* C17H13F3O2S [P-1]: r2SCAN+rVV10 volume of the conventional unit cell (72 atoms) 749.5 Å³
* Ga2InHf2N5 [R-3m]: SevenNet-l3i5 (machine-learned potential) volume of the conventional unit cell (hexagonal axes) 376.5 Å³, number of atoms in the cell 30
* Sc3RuIr2In3 [P-62m]: r²SCAN volume of the conventional unit cell (9 atoms) 168.0 Å³
* W2SSe3 [P3m1]: PET-MAD-S 1.6+D3(BJ) (machine-learned potential) volume of the conventional unit cell 119.9 Å³, number of formula units Z 1
* WPtNi2Ge2 [P4mm]: HSE06 volume of the conventional unit cell 80.95 Å³, number of atoms in the cell 6
* La2ZnSi [Pmc21]: r2SCAN+SOC volume of the conventional unit cell 213.1 Å³, number of atoms in the cell 8
* As2Te [P-3m1]: r2SCAN+D4 volume of the conventional unit cell (9 atoms) 225.8 Å³
* MgRh3Sn2 [Cmmm]: r²SCAN volume of the conventional unit cell (12 atoms) 192.7 Å³